Simulation summary

## Sn5SSe3Te (space group R3m)
LDA results
unit cell volume (hexagonal axes): 780.9 Å³
number of atoms in the cell: 30

## C4H8N3O4P (space group P1)
HSE06+D3 results
unit cell volume (Z = 1): 189.1 Å³

## Na17Li3H2(CH3)2(CN2)8 (space group No. 1)
r²SCAN+rVV10 results
unit cell volume (Z = 1): 637.7 Å³

## TaMoN2 (space group No. 164)
r2SCAN results
unit cell volume: 41.65 Å³
number of atoms in the cell: 4

## Sc3PdNi2 (space group No. 123)
r²SCAN+rVV10 results
unit cell volume: 97.01 Å³
number of atoms in the cell: 6

## antiperovskite Sr3SnO (space group No. 221)
r²SCAN+rVV10 results
unit cell volume: 135.1 Å³
number of formula units Z: 1
volume per atom: 27.02 Å³

## AuCu2 (space group No. 141)
r2SCAN results
unit cell volume (24 atoms): 325.6 Å³

## germanium monosulfide (space group No. 160)
rev-vdW-DF2 results
unit cell volume (hexagonal axes): 123.2 Å³
number of formula units Z: 3

## aluminum tantalate (space group No. 13)
PBEsol results
unit cell volume (Z = 2): 120.8 Å³
volume per atom: 10.07 Å³

## InAlSnCl6 (space group No. 33)
HSEsol results
unit cell volume (36 atoms): 1054 Å³

## Mg5Mn2Se3Te4 (space group R3m)
PBEsol results
unit cell volume (hexagonal axes, Z = 3): 1235 Å³
volume per atom: 29.41 Å³

## Zn2Ta3O8 (space group No. 12)
PBEsol results
unit cell volume (Z = 2): 310.7 Å³

## As4Te3 (space group No. 166)
MACE-MPA-0 (machine-learned potential) results
unit cell volume (hexagonal axes, Z = 3): 554.9 Å³
volume per atom: 26.43 Å³

## NiO (space group Fm-3m)
SevenNet-l3i5 (machine-learned potential) results
unit cell volume: 75.33 Å³
number of atoms in the cell: 8
volume per atom: 9.417 Å³

## NiPt5Al2 (space group No. 139)
PET-OMat-S (machine-learned potential) results
unit cell volume: 232.1 Å³
number of formula units Z: 2

## CsThCuPo3 (space group No. 11)
r²SCAN+rVV10 results
unit cell volume: 473.8 Å³
number of formula units Z: 2

## C15 ScAl2 (space group No. 227)
r2SCAN results
unit cell volume (24 atoms): 431.5 Å³

## RaPdF6 (space group No. 166)
PET-MAD-S 1.6 (machine-learned potential) results
unit cell volume (hexagonal axes): 357.0 Å³
number of atoms in the cell: 24
volume per atom: 14.88 Å³

## rock-salt strontium sulfide
HSE06 results
unit cell volume (Z = 4): 220.3 Å³
volume per atom: 27.54 Å³

## BaGe3 (space group Pm-3m)
PBEsol results
unit cell volume (Z = 1): 93.76 Å³
volume per atom: 23.44 Å³

## rhenium (space group No. 63)
PBE results
unit cell volume: 59.73 Å³
number of atoms in the cell: 4

## CuCdHgAs2O8 (space group P1)
SevenNet-l3i5 (machine-learned potential) results
unit cell volume (13 atoms): 193.0 Å³

## Ag5AuF8 (space group No. 82)
r2SCAN results
unit cell volume (Z = 2): 393.4 Å³
volume per atom: 14.05 Å³

## Hg3SeTe2 (space group No. 119)
PBEsol results
unit cell volume (Z = 2): 393.1 Å³
volume per atom: 32.76 Å³

## K3AgMnCl6 (space group R-3c)
r²SCAN+U+rVV10 results
unit cell volume (hexagonal axes): 1680 Å³
number of formula units Z: 6

## Ba3SiO5 (space group I4/mcm)
r2SCAN results
unit cell volume: 600.5 Å³
number of atoms in the cell: 36

## AgAl4 (space group No. 187)
r2SCAN results
unit cell volume: 162.1 Å³
number of formula units Z: 2

## CsAcSSe (space group R3m)
PBEsol results
unit cell volume (hexagonal axes): 427.4 Å³
number of formula units Z: 3

## W2IrPt (space group No. 123)
PBEsol results
unit cell volume: 59.60 Å³
number of formula units Z: 1

## Cs2BaI4 (space group No. 74)
PBE results
unit cell volume (Z = 4): 1882 Å³

## NiPtAl3 (space group No. 12)
r2SCAN results
unit cell volume: 295.6 Å³
number of formula units Z: 4

## TaCu2Co3Al3 (space group No. 38)
PBEsol results
unit cell volume (Z = 2): 228.0 Å³